formula, symmetry, functional, remark, result
delafossite CuCoO2, R-3m, r2SCAN+U, -, unit cell volume (hexagonal axes) 117.7 Å³; number of atoms in the cell 12
hexagonal Na3P, -, DFT-PBEsol, -, unit cell volume 185.5 Å³; number of atoms in the cell 8
NdThTaSiO8, C2, DFT-r2SCAN, -, unit cell volume (24 atoms) 306.0 Å³
SrPdTl, P-62m, PET-OMat-S (machine-learned potential), -, unit cell volume (Z = 3) 236.7 Å³
ordered Mg0.5Cd0.5GeP2, No. 82, RPBE, -, unit cell volume 374.6 Å³; number of atoms in the cell 16
Sn4As3Se, No. 166, DFT-r2SCAN, -, unit cell volume (hexagonal axes) 586.6 Å³; number of formula units Z 3; volume per atom 24.44 Å³
W3MoGeSi7, No. 6, DFT-PBEsol, -, unit cell volume 163.0 Å³; number of formula units Z 1
Ga2NSb, No. 115, DFT (LDA), -, unit cell volume 72.32 Å³; number of formula units Z 1
wurtzite GeC, -, DFT-PBEsol, -, unit cell volume 47.53 Å³; number of atoms in the cell 4; volume per atom 11.88 Å³
NbBiBr, P3m1, PBE+D3(BJ), -, unit cell volume (3 atoms) 72.57 Å³
RuV2NbO8 (ruthenium vanadium niobium oxide), No. 8, DFT-PBEsol, -, unit cell volume 287.1 Å³; number of atoms in the cell 24
Sc-Os-Cu compound Sc2OsCu, No. 123, OFR2, -, unit cell volume 66.37 Å³; number of atoms in the cell 4
Hf2Zr2TiO10 (hafnium zirconium titanium oxide), No. 160, DFT-PBEsol, -, unit cell volume (hexagonal axes) 467.3 Å³; number of formula units Z 3
LuTaAs2 (lutetium tantalum arsenide), No. 194, optB88-vdW, -, unit cell volume (Z = 2) 161.3 Å³
PbMg2Cl6 (lead magnesium chloride), No. 162, DFT-PBEsol, -, unit cell volume (Z = 1) 221.8 Å³
CaLu2Po4, No. 65, r2SCAN+rVV10, -, unit cell volume (Z = 2) 474.7 Å³; volume per atom 33.91 Å³
K2FeGaF7 (potassium iron gallium fluoride), No. 74, PBE+U, -, unit cell volume (44 atoms) 669.7 Å³
ordered In0.6Ga0.4P0.8Sb0.2, No. 160, PET-OMAD-S (machine-learned potential), -, "unit cell volume (hexagonal axes, 30 atoms) 743.9 Å³"
AlIn3O4 (aluminum indium oxide), No. 38, B3PW91, -, unit cell volume 269.5 Å³; number of formula units Z 2
K3ScF6, C2/m, PET-MAD-S 1.6 (machine-learned potential), -, unit cell volume (20 atoms) 345.2 Å³
Mg2La2Ag2Si3Ge, No. 5, PET-MAD-S 1.6 (machine-learned potential), -, unit cell volume 414.0 Å³; number of formula units Z 2
TlGaOS, No. 29, r2SCAN+rVV10, -, unit cell volume 331.7 Å³; number of atoms in the cell 16
TiO2(B), C2/m, rigid-ion Morse (force field), doubtful: it relaxed to a cell whose proportions differ from the given one's by over 8%, unit cell volume 294.1 Å³; number of atoms in the cell 24
Cs3AuIBr, No. 44, DFT-r2SCAN, -, unit cell volume 626.2 Å³; number of atoms in the cell 12
ZrMoSn2S8 (zirconium molybdenum tin sulfide), No. 12, DFT-r2SCAN, -, unit cell volume 558.4 Å³; number of atoms in the cell 24
Au, Im-3m, SCAN, -, unit cell volume 34.23 Å³; number of atoms in the cell 2
Hf2ZrO6 (hafnium zirconium oxide), No. 71, DFT-r2SCAN, -, unit cell volume 193.5 Å³; number of formula units Z 2
InVTe3 (indium vanadium telluride), No. 11, r2SCAN+rVV10, -, unit cell volume 291.6 Å³; number of atoms in the cell 10; volume per atom 29.16 Å³
Ti-Re-Mo compound TiRe2Mo, No. 225, DFT-r2SCAN, -, unit cell volume (16 atoms) 240.9 Å³
La3GaBr3 (lanthanum gallium bromide), No. 221, r2SCAN+rVV10, -, unit cell volume 227.7 Å³; number of formula units Z 1
CuHg2InSe4 (copper mercury indium selenide), No. 121, DFT-r2SCAN, -, unit cell volume (16 atoms) 431.5 Å³
La-Pd-Sn compound LaPd4Sn2, No. 140, DFT-r2SCAN, -, unit cell volume (Z = 4) 560.2 Å³